Rb₂ZnCo₃F₁₂ (P1̄) by HSE => sizes of the largest moments within atomic spheres (Co) 3.19 μB, sizes of the largest moments within atomic spheres (F) 0.12 μB
HfTi2N (Cmmm) by r2SCAN-L => density of states within about 0.2 eV of the Fermi level 0.451 states/eV per atom, mean Fermi velocity 3.529 10⁵ m/s
Rb₂PbPuBr₈ (P2/m) by r2SCAN+rVV10 => energy above hull 98 meV/atom, cohesive energy 3.23 eV/atom, density 4.46 g/cm³, formation energy with spin-orbit coupling -1.525 eV/atom
Ti₄Te₃Se (C2) by GGA-PBEsol => lowest optical phonon at the zone centre (negative if imaginary) 102.5 cm⁻¹